orthorhombic AuPdZr$_4$ (Cmmm, #65) by r2SCAN -> volume per atom 21 Å3/atom